First-principles data

| Compound | Case | Functional | Surface ionisation energy by DD-RSH-CAM [eV] | Surface electron affinity by DD-RSH-CAM [eV] |
|---|---|---|---|---|
| NASICON-type KHf<sub>2</sub>(PO<sub>4</sub>)<sub>3</sub> | (01-12) surface plane, against: SiC | DD-RSH-CAM, as a correction to r²SCAN | 10.46 | 0.65 |